Simulation summary

| crystal | symmetry | system | method | result |
|---|---|---|---|---|
| Zn2P2S6 | C2/m | P vacancy | r²SCAN+rVV10 with HSE06 band edges | zero-phonon line for hole capture in charge state -3 1.67 eV; Franck–Condon relaxation energy on hole trapping by the -3 charge state 0.23 eV; mean energy of the phonons coupled to hole capture by a centre of charge -3 35 meV; S (Huang–Rhys, lower bound) for h⁺ capture at q = -3 6.5; ΔE_b (classical, nonradiative hole capture, q = -3) 2.25 eV; PL peak position for radiative hole capture by the -3 charge state 1.44 eV |
| K3B6O10Br | R3m | Se_Br center | r²SCAN with HSE06 band edges | zero-phonon line for hole capture in charge state -1 3.35 eV; Franck–Condon relaxation energy on hole trapping by the -1 charge state 0.74 eV; mean energy of the phonons coupled to hole capture by a centre of charge -1 51 meV; S (Huang–Rhys, lower bound) for h⁺ capture at q = -1 14.6; ΔE_b (classical, nonradiative hole capture, q = -1) 2.29 eV; PL peak position for radiative hole capture by the -1 charge state 2.61 eV |